* RbVP2S7 in C2, (10-1) surface, ending in S over P, S, S and RbVS: r2SCAN+rVV10 mean in-plane tensile surface stress -0.3 N/m
* non-crystalline Zr0.57Sc0.35Sr0.08O1.745: r2SCAN+rVV10 (remark: a learned potential made the glass) high-frequency dielectric constant ε∞ 4.41, zero-frequency dielectric constant 22.5
* monoclinic ordered Cs0.25K0.25Na0.5I in P2/m, monoclinic: r2SCAN+rVV10 shifted to the HSE06 gap n(0) 1.78, optical dielectric constant 3.18, real refractive index (589 nm) 1.83, Δn(λ → ∞) 0.012, 589 nm birefringence 0.013, Abbe number Vd 25
* triclinic AsGe16MoSi31Sn15 in P1, triclinic: DFT-r2SCAN E_f 0.14 eV atom⁻¹
* Ba4CaZr5O15 in P4/m: DFT-r2SCAN Vzz at the Ba nucleus 1.12 ×10²¹ V/m², electric field gradient asymmetry η at the barium nucleus 0.65, magnitude of CQ(Ba) 6.40 MHz, highest NQR transition frequency for Ba 3.42 MHz, Vzz at the Ca nucleus 0.191 ×10²¹ V/m², electric field gradient asymmetry η at the calcium nucleus 0.00
* Y11Rh4Ga9 in Cmmm: DFT-r2SCAN yttrium 4d occupation number per atom 2.0, centroid of the occupied Y 4d PDOS (EF = 0) -2.19 eV, rhodium 4d occupation number per atom 8.4, centroid of the occupied Rh 4d PDOS (EF = 0) -2.57 eV, gallium 4s occupation number per atom 1.2, centroid of the occupied Ga 4s PDOS (EF = 0) -6.36 eV
* HfNb in P4/nmm: DFT-r2SCAN real dielectric function ε1(633 nm) -7.9, imaginary part of the dielectric constant at a wavelength of 633 nm 17
* tetragonal Ag2Y3Zn in P4/mmm, tetragonal: DFT-r2SCAN average partial charge on yttrium by Bader partitioning 1.55 e, average partial charge on silver by Bader partitioning -1.58 e, average partial charge on zinc by Bader partitioning -1.50 e
* trigonal ordered ZnS0.5Te0.5 in P3m1, trigonal: Stillinger-Weber (force field) (remark: without LO-TO splitting) highest Γ-point phonon frequency 439 cm^-1
* tetragonal FGe4Na5O16Pr4 in I-4, tetragonal, at 300 K: DFT-r2SCAN heat-carrier mean free path (median) 14 nm, median group velocity vg of the heat carriers 2.6 km/s, median phonon lifetime (heat-carrying modes) 5.2 ps
* tetragonal CaIrRuSi2 in I-4m2, tetragonal: DFT-r2SCAN Ca 3d partial density of states at the Fermi level per eV per Ca atom 0.47, Ru 4d partial density of states at the Fermi level per eV per Ru atom 0.71, Ir 5d partial density of states at the Fermi level per eV per Ir atom 0.33, Si 3p partial density of states at the Fermi level per eV per Si atom 0.26
* orthorhombic PdRhY2 in Pmc21, orthorhombic: DFT-r2SCAN maximum ρλ over the transport axes 22.1 ×10⁻¹⁶ Ω m²
* orthorhombic Ca2CuMg2 in Ibam, orthorhombic: DFT-r2SCAN Vzz at the Ca nucleus -1.43 ×10²¹ V/m², electric field gradient asymmetry η at the calcium nucleus 0.21, magnitude of CQ(Ca) 1.41 MHz, highest NQR transition frequency for Ca 0.300 MHz, Vzz at the Mg nucleus -0.58 ×10²¹ V/m², electric field gradient asymmetry η at the magnesium nucleus 0.20
* orthorhombic Ca3Ge2O7 (010) surface in Cmc21, orthorhombic: DFT-r2SCAN (remark: perhaps lowered by a distortion) surface energy σ 1.12 J m⁻²
* P6/mmm MgB2(10-11) on Fm-3m YP(100), fit 2: r2SCAN+rVV10 work of separation 1.51 J m⁻², closest atomic contact across the interface 2.03 Å, contact potential difference -0.407 eV
* V2CoRh in P4/mmm: DFT-r2SCAN interband ε2 averaged over 800–2500 nm 40